| Crystal | Space group | Functional | Result |
|---|---|---|---|
| VAg3Se3S | R3m, no. 160 | r2SCAN and r2SCAN+rVV10 | max. EO coefficient rij 1.22 pm/V; (n³r)_max 18.4 pm/V; maximum electro-optic figure of merit n³r/ε (ε along the field) 2.73 pm/V |
| SnGe3S4 | Pm, no. 6 | r2SCAN and r2SCAN+rVV10 | max. EO coefficient rij 3.74 pm/V; (n³r)_max 146 pm/V; maximum electro-optic figure of merit n³r/ε (ε along the field) 6.91 pm/V |
| Sc2P3N7 | P-421m | r²SCAN | max. EO coefficient rij 0.26 pm/V; (n³r)_max 3.27 pm/V; maximum electro-optic figure of merit n³r/ε (ε along the field) 0.25 pm/V |
| SnY2CaO6 | R3, no. 146 | r²SCAN | max. EO coefficient rij 1.12 pm/V; (n³r)_max 8.38 pm/V; maximum electro-optic figure of merit n³r/ε (ε along the field) 0.65 pm/V |
| cesium heptafluoroxenate(VI) | P213, no. 198 | r²SCAN | max. EO coefficient rij 1.50 pm/V; (n³r)_max 5.69 pm/V; maximum electro-optic figure of merit n³r/ε (ε along the field) 0.87 pm/V; refr. index 1.56 |
| MgHfO3 | R3c | r²SCAN | max. EO coefficient rij 6.99 pm/V; (n³r)_max 51.1 pm/V; maximum electro-optic figure of merit n³r/ε (ε along the field) 3.06 pm/V |
| lithium thioantimonate(III) | Pna21, no. 33 | r²SCAN | max. EO coefficient rij 1.97 pm/V; (n³r)_max 25.2 pm/V; maximum electro-optic figure of merit n³r/ε (ε along the field) 1.51 pm/V |
| aluminium monoxycarbide | Pna21, no. 33 | r²SCAN | max. EO coefficient rij 2.18 pm/V; (n³r)_max 25.0 pm/V; maximum electro-optic figure of merit n³r/ε (ε along the field) 2.17 pm/V |
| Ca4DyO10B3 | Cm, no. 8 | r²SCAN | max. EO coefficient rij 2.17 pm/V; (n³r)_max 11.6 pm/V; maximum electro-optic figure of merit n³r/ε (ε along the field) 1.10 pm/V |
| Zn4P6N12Te | I-43m | r²SCAN | max. EO coefficient rij 0.89 pm/V; (n³r)_max 8.28 pm/V; maximum electro-optic figure of merit n³r/ε (ε along the field) 0.99 pm/V; refr. index 2.106 |
| SnZnSr2S5 | Cmc21, no. 36 | r²SCAN | max. EO coefficient rij 1.52 pm/V; (n³r)_max 23.3 pm/V; maximum electro-optic figure of merit n³r/ε (ε along the field) 1.17 pm/V |
| NbNaS6 | Cc, no. 9 | r²SCAN | max. EO coefficient rij 1.77 pm/V; (n³r)_max 20.1 pm/V; maximum electro-optic figure of merit n³r/ε (ε along the field) 2.53 pm/V |
| HgMg2Te3 | Cc, no. 9 | r2SCAN and r2SCAN+rVV10 | max. EO coefficient rij 9.71 pm/V; (n³r)_max 169 pm/V; maximum electro-optic figure of merit n³r/ε (ε along the field) 15.3 pm/V |
| Ga2CuAgO4 | P-6m2, no. 187 | r²SCAN | max. EO coefficient rij 0.22 pm/V; (n³r)_max 3.12 pm/V; maximum electro-optic figure of merit n³r/ε (ε along the field) 0.27 pm/V |
| barium gallate | Cmc21, no. 36 | r²SCAN | max. EO coefficient rij 1.91 pm/V; (n³r)_max 11.6 pm/V; maximum electro-optic figure of merit n³r/ε (ε along the field) 1.09 pm/V |
| BeMgSi2P4 | I-4, no. 82 | r²SCAN | max. EO coefficient rij 1.90 pm/V; (n³r)_max 45.5 pm/V; maximum electro-optic figure of merit n³r/ε (ε along the field) 4.44 pm/V |